When the strontium zinc phosphide SrZn2P2 (space group P-3m1) is calculated with r²SCAN, the cell volume is 102.4 Å³ and the number of formula units Z is 1.

We ran PBEsol on Hg2GaBi5 (space group Cm) and found that its unit cell volume (16 atoms) is 444.9 Å³.